formula & space group & method & result \\
\hline
demicheleite-(Br) (bismuth sulfobromide) & - & PBE0 & unit cell volume 363.1 Å³; number of atoms in the cell 12; volume per atom 30.26 Å³ \\
GeSb₂Te₄ (GST124) & No. 55 & r2SCAN+rVV10 & volume of the conventional unit cell (14 atoms) 467.2 Å³ \\
Cr2IBrCl2 & Pm & r2SCAN+rVV10 & unit cell volume 160.1 Å³; number of formula units Z 1 \\
Zr2MoN3 & P-3m1 & PET-OMAD-S (machine-learned potential) & volume of the unit cell 66.54 Å³; number of atoms in the cell 6 \\
SnCuAg₂ & No. 6 & MACE-MPA-0 (machine-learned potential) & volume of the unit cell (8 atoms) 142.5 Å³; volume per atom 17.82 Å³ \\
Ga₂MgTe₄ & No. 111 & SOGGA & unit cell volume 216.2 Å³; number of formula units Z 1; volume per atom 30.89 Å³ \\
VHfCa₂N₄ & No. 10 & MACE-MPA-0 (machine-learned potential) & volume of the unit cell (Z = 1) 96.47 Å³; volume per atom 12.06 Å³ \\
InNiAuMn & No. 216 & PBEsol & unit-cell volume (16 atoms) 245.8 Å³; volume per atom 15.36 Å³ \\
hexagonal lanthanum oxide & No. 164 & AM05 & unit cell volume (Z = 1) 80.20 Å³; volume per atom 16.04 Å³ \\
cubic Laves phase Zn₂Mg & - & r²SCAN & volume of the conventional unit cell 386.2 Å³; number of atoms in the cell 24; volume per atom 16.09 Å³ \\
Pb₄CaTe₄Se & No. 87 & HSE06 & unit cell volume 663.7 Å³; number of atoms in the cell 20 \\
CsKNa2S2 & P4mm & HSE06 & volume of the unit cell 170.9 Å³; number of formula units Z 1 \\